Computed values

compound, space group, system, method, remark, result
Hf-Zr-Ti-In compound HfZr3Ti3In, No. 156, 2:2 superlattice, PET-OMat-S (machine-learned potential), -, formation energy -0.01 eV per atom
Co-Pt compound CoPt3, No. 187, -, r2SCAN, -, states at the Fermi level per eV per atom of its element (Co 3d) 1.43; states at the Fermi level per eV per atom of its element (Pt 5d) 0.74
Fe-Ir compound Fe2Ir, No. 139, -, r2SCAN, -, volume 13.0 Å³ per atom
Rh-Pt-Zn compound Rh3PtZn4, No. 123, -, r2SCAN, -, bulk modulus 198 GPa
Co-Cu-Al compound CoCu5Al, No. 107, -, PBEsol, -, density of states within about 0.2 eV of the Fermi level 0.587 states/eV per atom; spin polarisation near the Fermi level -48.70 %; largest spin moment on one atom 1.558 μB
AgSi2As3, No. 44, -, HSE06+D3, -, magnetic moment 0.00 μB per atom
magnesium manganese hafnium oxide (Mg2MnHfO6), No. 146, -, r²SCAN+U, -, mean phonon frequency (Mg) 330 cm-1; mean phonon frequency (Mn) 342 cm-1; mean phonon frequency (Hf) 159 cm-1; mean phonon frequency (O) 457 cm-1
ytterbium lutetium bismuth oxide (Yb2LuBiO6), No. 14, -, r2SCAN, -, formation energy -2.87 eV per atom
"F-43m GaAs(111)A on F-43m GaP(111)B, fit 3", -, -, HSE06, not checked against measurements, valence offset (film less substrate) 0.54 eV; conduction offset (film less substrate) -0.34 eV
ordered Mg0.5Cd0.5S, No. 8, -, PET-MAD-S 1.6 (machine-learned potential), -, volume 24.0 Å³ per atom
AlCdSbSe, No. 160, "temperature: 600, bands: hse06, carriers: holes, doping: 19", perturbation theory (r²SCAN), -, "electronic permittivity, as AMSET was given it 8.2"
cryolite-type VNa3F6, -, -, r²SCAN+U, -, bulk over shear modulus 2.01; longitudinal sound speed 5.28 km/s; transverse sound speed 2.89 km/s; mean sound speed 3.22 km/s; Debye temperature 415 K; minimum lattice thermal conductivity 1.2 W/(m K)